Calculated properties

formula, symmetry, method, E_form [eV/atom]
orthorhombic La₂HfN, Immm, r2SCAN meta-GGA, -0.80
orthorhombic FeNi₂, Pnma, r2SCAN meta-GGA, -0.10